Computed values

orthorhombic Na2InF5 (space group Cmcm) by r2SCAN meta-GGA -> formation energy -2.90 eV/atom
tetragonal NH4CsCl2 (space group I41/amd) by r2SCAN meta-GGA -> electron effective mass 0.46 m_0
RbNp(AsO4)2 (space group R-3) by HSE06 hybrid DFT -> computed lowest direct bandgap 3.27 eV
Ga4AlAs2Sb3 (space group Imm2) by SCAN (remark: doubtful: it includes the strain energy of another functional's geometry) -> formation energy -0.25 eV/atom
SrCd2P2 (space group P-3m1) by r²SCAN with spin–orbit coupling -> intrinsic carrier concentration at 600 K 2e+14 cm⁻³, intrinsic carrier concentration at 900 K 2.6e+16 cm⁻³
hexagonal Tl3OBr (space group P63/mmc) by r²SCAN+rVV10 -> electron effective mass 0.28 m_0
DyNiGe3 (space group Cmmm) by r2SCAN meta-GGA -> C_abs/V of a small sphere in water (400–700 nm) 14 μm²/μm³, C_abs/V of a small sphere in water (700–1350 nm) 4.3 μm²/μm³
trigonal HfV2S4Se2 (space group P-3m1) by r²SCAN+D3(BJ) -> formation energy -1.24 eV/atom